DFT results

crystal; space group; system; theory; remark; result
rhombohedral RbNdTe₂; R-3m; -; r²SCAN+rVV10; 4f levels left out; "calculated Eg^dir 2.25 eV; calculated SOC-corrected band gap 1.25 eV; calculated lowest direct energy gap with spin–orbit effects 2.04 eV"
Pt in place of Ni at the interface of NiGe(001) on Ge(001); -; 1.03×10¹⁴ per cm²; DFT (r2SCAN); "the contact is strongly strained; an idealized interface; this method failed its lab check"; "energy on the substitutional site in the interior of Ge relative to the main interface site 1.69 eV; energy on the Ni site in the fourth atomic layer of NiGe relative to the main interface site 0.00 eV; ΔE vs. main interface site (replacing Ni, NiGe atomic layer 5) 0.08 eV; energy change on moving the impurity from the main interface site to the Ni site in the bulk of NiGe 0.18 eV"
orthorhombic Cu₃PS₄ (copper(I) tetrathiophosphate); Pmn2₁; light: 520, lifetime: 1, gap: HSE06, bands: semilocal; HSE06, without spin-orbit coupling; -; calculated absorber band gap in the cell 2.25 eV
monoclinic AsTeSe₄; C2/m; -; r²SCAN+rVV10; -; "principal EFG component Vzz at the As site 2.55 ×10²¹ V/m²; arsenic electric field gradient (EFG) asymmetry parameter 0.26; magnitude of e²qQ/h at the As site 19.2 MHz; maximum arsenic nuclear quadrupole resonance (NQR) frequency 9.70 MHz; principal EFG component Vzz at the Te site 6.49 ×10²¹ V/m²; tellurium electric field gradient (EFG) asymmetry parameter 0.00"
triclinic Ni₂MnSbO₆; P1; -; hybrid DFT (HSE06); -; "maximum magnitude of the atomic-sphere moment μ(Mn) 3.35 μB; maximum magnitude of the atomic-sphere moment μ(Ni) 1.70 μB"
tetragonal AgCd₂AlO₄; I-42m; -; r²SCAN + SOC; The undoped crystal's own electrons and holes change the coefficient by 10 μV/K or more up to 10¹⁸ per cm³ at 300 K, up to 10²⁰ at 600 K and up to 10²⁰ at 900 K, and the second set's often at heavier doping and lower temperature too. Those values, of which some even have their sign reversed, hang on the gap, and on giving electrons and holes the same relaxation time. r2SCAN usually makes a gap too narrow. HSE06 gives these bands a gap of 1.34 eV; "carrier concentration n = p in the undoped material at room temperature 2.5e+17 per cm³; carrier concentration n = p in the undoped material at 600 K 7.6e+18 per cm³; carrier concentration n = p in the undoped material at 900 K 2.8e+19 per cm³"
Cd0.486Zn0.514Se; F-43m; random alloy; r²SCAN+rVV10; -; "mean Cd–Se NN distance 2.63 angstrom; mean Zn–Se NN distance 2.46 angstrom"
triclinic KLi₂SnF₈; P-1; -; DFT (r2SCAN); -; "⟨q_Bader⟩(K) 0.92 e; ⟨q_Bader⟩(Li) 0.92 e; ⟨q_Bader⟩(Sn) 2.85 e; ⟨q_Bader⟩(F) -0.70 e"